With r²SCAN+U, we obtain for WMoO6 [Pnma] a unit-cell volume of 451.8 Å³ and a number of formula units Z of 4.